Q: What does r2SCAN give for BaCa<sub>2</sub>Ag<sub>3</sub> (space group P4/mmm, no. 123)?
A: The reflectance at 450 nm is 56 %, the reflectance at 550 nm is 51 %, the reflectance at 633 nm is 47 % and the reflectance at 650 nm is 48 %.

Q: What does HSE06 + spin-orbit coupling give for an InAlAs (In fraction 0.25)/InAlAs (In fraction 0.125) heterostructure, pseudomorphic on InP(001)?
A: The conduction band discontinuity ΔE<sub>c</sub> (positive if higher in In<sub>0.125</sub>Al<sub>0.875</sub>As) is -0.0921 eV, the valence band discontinuity ΔE<sub>v</sub> (positive if higher in In<sub>0.25</sub>Al<sub>0.75</sub>As) is 0.0179 eV, the computed E<sub>g</sub>(In<sub>0.25</sub>Al<sub>0.75</sub>As) is 1.75 eV and the computed E<sub>g</sub>(In<sub>0.125</sub>Al<sub>0.875</sub>As) is 1.68 eV.

Task: estimate the r²SCAN+D3(BJ) result for a tellurium-for-selenium substitution (6-fold site) in tetraarsenic triselenide (As<sub>4</sub>Se<sub>3</sub>) (space group R-3m, no. 166) (1 out of 21).
Answer: a-axis length 3.752 Å, unit-cell edge length c 40.19 Å, average bond length at the dopant site (6 nearest neighbors) 2.869 Å and volumetric strain based on volume per atom 1.880 %

Q: What does r²SCAN+DMFT at 600 K with a fixed double counting, paramagnetic, from the conductivity under 0.5 eV give for MAB phase Mn2AlB2 (space group Cmmm)?
A: The DMFT plasma energy from the partial conductivity sum rule with a cutoff of 0.5 eV is 2.66 eV.

Q: What does HSE06 give for Bi<sub>14</sub>Mo<sub>5</sub>O<sub>36</sub> (space group C2, no. 5)?
A: The ε<sub>∞</sub> is 5.05, the refractive index n is 2.25, the refractive index anisotropy (Δn) is 0.013, the normal-incidence reflectivity from ε<sub>∞</sub> is 0.148 and the electronic polarizability is 115 Å³ per formula unit.

Task: estimate the r²SCAN+rVV10 with HSE06 band edges result for an AuSn<sub>4</sub>(110) contact to BeS(110) (remark: this method failed a lab check: a barrier's change between two metals on one substrate).
Answer: Schottky barrier height for electrons 1.43 eV and Schottky barrier height for holes 2.65 eV

Task: estimate the r²SCAN+rVV10 result for RbScAl<sub>4</sub>CSe<sub>6</sub>(331) (space group F-43m, no. 216) (remark: perhaps lowered by a distortion).
Answer: specific surface energy 0.99 J m⁻²

Q: What does r²SCAN+rVV10 give for the SiO<sub>2</sub>(101) [P4<sub>1</sub>2<sub>1</sub>2]/hexagonal GaN(11-20) interface, coincidence cell 2?
A: The shortest interfacial contact distance is 1.75 Å.

Task: estimate the r2SCAN result for ScNb<sub>2</sub>C<sub>3</sub> (space group Pnma, no. 62).
Answer: unscreened Drude plasma energy 4.11 eV, minimum Drude plasma frequency over polarization directions 3.54 eV, lowest plasmon energy 21.91 eV, total solar absorptance of an opaque surface 50 %, visible transmittance T<sub>vis</sub> at a film thickness of 10 nm 31 % and hyperbolic spectral bandwidth Δ(ħω) 0.00 eV

Task: estimate the r²SCAN+U+rVV10 result for CuCl<sub>2</sub>·2H<sub>2</sub>O (space group Pmna, no. 53).
Answer: O–H nearest-neighbor distance 0.98 Å, Cu–O nearest-neighbor distance 1.93 Å and H–Cl nearest-neighbor distance 2.15 Å

Q: What does r²SCAN + spin-orbit coupling give for valence-band holes in ε-silver vanadium oxide (remark: The undoped crystal's own electrons and holes change the coefficient by 10 μV/K or more up to 10¹⁸ per cm³ at 600 K and up to 10²⁰ at 900 K, and the second set's often at heavier doping and lower temperature too. Those values, of which some even have their sign reversed, hang on the gap, and on giving electrons and holes the same relaxation time. r2SCAN usually makes a gap too narrow. HSE06 gives these bands a gap of 1.87 eV)?
A: The Seebeck coefficient (1e+18 cm⁻³ doping, 900 K) is -267 μV/K, the Seebeck coefficient (1e+19 cm⁻³ doping, 900 K) is -41 μV/K, the Seebeck coefficient (1e+20 cm⁻³ doping, 900 K) is 376 μV/K and the Seebeck coefficient (1e+21 cm⁻³ doping, 900 K) is 205 μV/K.

Task: estimate the r²SCAN+rVV10 result for C<sub>8</sub>H<sub>20</sub>BiCuI<sub>5</sub>N (space group P-1, no. 2).
Answer: average net Bader charge per N atom -0.99 e, average net Bader charge per H atom 0.04 e, average net Bader charge per Bi atom 1.18 e, average net Bader charge per Cu atom 0.38 e, average net Bader charge per C atom 0.11 e and average net Bader charge per I atom -0.45 e

Q: What does r2SCAN give for Ca<sub>2</sub>Ag<sub>2</sub>In<sub>3</sub> (space group C2/m, no. 12)?
A: The number of 4d electrons per silver atom in filled states is 9.8, the DOS-weighted average of E − E<sub>F</sub> over occupied Ag 4d states is -5.34 eV, the number of 5s electrons per indium atom in filled states is 1.3, the DOS-weighted average of E − E<sub>F</sub> over occupied In 5s states is -5.64 eV, the number of 5p electrons per indium atom in filled states is 2.7 and the DOS-weighted average of E − E<sub>F</sub> over occupied In 5p states is -2.54 eV.

Q: What does r2SCAN give for AgAu4 (space group Immm)?
A: The ρλ along the worst axis is 10.4 ×10⁻¹⁶ Ω m².

Task: estimate the r²SCAN+U+rVV10 result for CsSrCo<sub>2</sub>Br<sub>8</sub> (space group P-1, no. 2).
Answer: average Bader volume per Cs atom 39.4 Å3, average Bader volume per Sr atom 19.8 Å3, average Bader volume per Co atom 13.8 Å3 and average Bader volume per Br atom 39.6 Å3

Task: estimate the r2SCAN result for Ti<sub>4</sub>IrAu (space group P4/mmm, no. 123).
Answer: a-axis length 3.038 Å and unit-cell edge length c 10.50 Å